Computed values

crystal & space group & method & result \\
\hline
C$_{13}$H$_{10}$N$_{4}$O & P$\bar{1}$ & r²SCAN + spin-orbit coupling & spin splitting of the valence band 0.00 meV; linear spin-splitting coefficient for holes 0.00 eV Å; spin splitting of the conduction band 0.00 meV; spin-splitting parameter α of the conduction band 0.00 eV Å \\
K$_{2}$TiSeS$_{2}$ & Cmcm & r²SCAN + spin-orbit coupling & spin splitting of the valence band 0.00 meV; linear spin-splitting coefficient for holes 0.00 eV Å; spin splitting of the conduction band 0.00 meV; spin-splitting parameter α of the conduction band 0.00 eV Å \\
Y$_{4}$TiO$_{4}$Se$_{4}$ & C2/m & r²SCAN + spin-orbit coupling & spin splitting of the valence band 0.00 meV; linear spin-splitting coefficient for holes 0.00 eV Å; spin splitting of the conduction band 0.00 meV; spin-splitting parameter α of the conduction band 0.00 eV Å \\
TlPdBr$_{3}$ & C2/c & r²SCAN + spin-orbit coupling & spin splitting of the valence band 0.00 meV; linear spin-splitting coefficient for holes 0.00 eV Å; spin splitting of the conduction band 0.00 meV; spin-splitting parameter α of the conduction band 0.00 eV Å \\
Bi$_{2}$WO$_{6}$ & Pca2$_{1}$ & r²SCAN + spin-orbit coupling & spin splitting of the valence band 4 meV; spin splitting of the conduction band 190 meV; spin-splitting parameter α of the conduction band 0.63 eV Å \\
C$_{17}$H$_{16}$N$_{4}$S & P$\bar{1}$ & r²SCAN + spin-orbit coupling & spin splitting of the valence band 0.00 meV; linear spin-splitting coefficient for holes 0.00 eV Å; spin splitting of the conduction band 0.00 meV; spin-splitting parameter α of the conduction band 0.00 eV Å \\
La$_{7}$Y$_{5}$Nb$_{4}$O$_{28}$ & Pm & r²SCAN + spin-orbit coupling & spin splitting of the valence band 0.00 meV; spin splitting of the conduction band 0.00 meV \\
Sr$_{2}$Bi$_{2}$O$_{5}$ & P2$_{1}$/c & r²SCAN + spin-orbit coupling & spin splitting of the valence band 0.00 meV; linear spin-splitting coefficient for holes 0.00 eV Å; spin splitting of the conduction band 0.00 meV; spin-splitting parameter α of the conduction band 0.00 eV Å \\